{"formula": "half-Heusler ScPdBi", "xc": "DFT (r2SCAN)", "relative total energy ΔE of the PbFCl-type polymorph [meV atom⁻¹]": 144}